First-principles data

Task: estimate the HSE06 result for Re substituting for Ge (6-fold site) in gamma-Ge3N4 (Fd-3m) (1 in 12) (remark: doubtful: it includes the strain energy of another functional's geometry).
Answer: substitution energy 1.3 eV

Q: What does TM give for yttrium-site titanium in YB6 (Pm-3m) (site fraction 1/8) (remark: doubtful: it includes the strain energy of another functional's geometry)?
A: The substitution energy is 3.1 eV.

Q: What does WC give for zirconium-site niobium in YZrN2 (R-3m) (site fraction 1/7) (remark: doubtful: it includes the strain energy of another functional's geometry)?
A: The substitution energy is 1.6 eV.

Q: What does PET-OMat-S (machine-learned potential) give for Hg substituting for Cu (site 1 of 2) in Cu3PS4 (Pmn21) (1 in 12)?
A: The substitution energy is 1.2 eV.

Q: What does vdW-DF-cx give for platinum-site aluminum in Ba4PtPd2 (I-42d) (site fraction 1/4) (remark: doubtful: it includes the strain energy of another functional's geometry)?
A: The substitution energy is 1.8 eV.

Task: estimate the MACE-MPA-0 (machine-learned potential) result for Cu substituting for Ni in Heusler LiNi2Ge (Fm-3m) (1 in 16).
Answer: substitution energy 0.5 eV

Q: What does PBEsol give for Na substituting for Zr (13-fold site) in Zr6CoSn2 (P-62m) (1 in 18)?
A: The substitution energy is 1.9 eV.

Task: estimate the SG4 result for indium-site lead (site 7 of 7) in ordered In0.875Al0.125Sb (P1) (site fraction 1/14) (remark: doubtful).
Answer: substitution energy 0.7 eV

Task: estimate the TM result for titanium-site molybdenum in alpha2-Ti3Al (site fraction 1/18).
Answer: substitution energy 0.2 eV

Task: estimate the r²SCAN+SOC result for magnesium-site calcium in Sr3Mg2Cu2As4 (P-3m1) (site fraction 1/8) (remark: doubtful: it includes the strain energy of another functional's geometry).
Answer: substitution energy -0.1 eV

Q: What does PET-OMAD-S (machine-learned potential) give for gallium-site tin in Heusler LiIrGa2 (site fraction 1/16)?
A: The substitution energy is 0.6 eV.

Q: What does rVV10 give for vanadium-site titanium in V2NbMoS8 (Imm2) (site fraction 1/4)?
A: The substitution energy is -0.8 eV.

Q: What does HSE06 give for Re substituting for Nb in A15 Nb3Ge (Pm-3n) (1 in 24) (remark: doubtful: the cells may differ in a second way, such as a distortion that only some of them made, so their differences needn't come from the stated change)?
A: The substitution energy is -0.4 eV.

Q: What does rVV10 give for iodine-site bromine (next to 2 Cd) in ordered Cd0.5Zn0.5I2 (P-4m2) (site fraction 1/16)?
A: The substitution energy is -0.2 eV.

Task: estimate the SevenNet-0 (machine-learned potential) result for zinc-site lithium in CaAu2AgZn2 (P-3m1) (site fraction 1/12).
Answer: substitution energy -0.3 eV

Task: estimate the HSE06 result for platinum-site nickel in ZrPtSi (P63mc) (site fraction 1/12).
Answer: substitution energy 1.0 eV

Task: estimate the SevenNet-l3i5 (machine-learned potential) result for tungsten-site tantalum in WMo2Al (P42/mmc) (site fraction 1/8).
Answer: substitution energy -0.3 eV

Task: estimate the PET-OMat-S (machine-learned potential) result for Li substituting for Au (next to 5 Au, 4 Ca and 1 Sc) in CaScAu4 (P4/mmm) (1 in 16).
Answer: substitution energy 0.4 eV

Task: estimate the r2SCAN result for tin-site silver in hexagonal Ni3Sn (site fraction 1/6).
Answer: substitution energy 1.7 eV

Q: What does r²SCAN-L give for Ta substituting for Cu in La2Cu2O5 (Pbam) (1 in 8) (remark: doubtful: it includes the strain energy of another functional's geometry)?
A: The substitution energy is -5.3 eV.

Q: What does PBEsol give for B substituting for C (4-fold site) in Zr2Al2Si2C5 (R-3m) (1 in 15)?
A: The substitution energy is 1.6 eV.

Task: estimate the PBEsol result for iridium-site platinum in SrRu2IrGa4 (R-3m) (site fraction 1/4).
Answer: substitution energy -0.5 eV

Task: estimate the r2SCAN result for barium-site sodium in Ruddlesden-Popper Ba2ZrO4 (I4/mmm) (site fraction 1/10) (remark: doubtful).
Answer: substitution energy 4.8 eV

Q: What does PBEsol give for La substituting for Sc in rock-salt ScN (Fm-3m) (1 in 16)?
A: The substitution energy is 3.6 eV.

Q: What does mBEEF give for copper-site silver in Pd4Cu (I4/mmm) (site fraction 1/5) (remark: doubtful: it includes the strain energy of another functional's geometry)?
A: The substitution energy is 0.4 eV.

Q: What does PBEsol give for nitrogen-site oxygen in Zr2TiMo3N6 (P312) (site fraction 1/18)?
A: The substitution energy is -1.7 eV.

Q: What does optB88-vdW give for copper-site gold in HfCu2 (P6/mmm) (site fraction 1/24) (remark: doubtful: it includes the strain energy of another functional's geometry)?
A: The substitution energy is -0.5 eV.

Task: estimate the r2SCAN result for Ca substituting for Cu in chalcopyrite CuGaS2 (I-42d) (1 in 10).
Answer: substitution energy -0.8 eV

Task: estimate the HSE06 result for titanium-site chromium in 1T-TiS2 (site fraction 1/9) (remark: doubtful: it includes the strain energy of another functional's geometry).
Answer: substitution energy 2.6 eV

Task: estimate the HSE06 result for gold-site cadmium (next to 6 Ag and 6 Au) in Au7Ag2 (P-31m) (site fraction 1/21) (remark: doubtful).
Answer: substitution energy -0.2 eV

Q: What does r²SCAN+rVV10 give for Nb substituting for Zr in a sheet of Hf2ZrS4Se2 (1 in 4) (remark: doubtful: it includes the strain energy of another functional's geometry)?
A: The substitution energy is 2.4 eV.

Q: What does r2SCAN give for nitrogen-site phosphorus in Hf3GaN2 (P63/mmc) (site fraction 1/16)?
A: The substitution energy is 3.0 eV.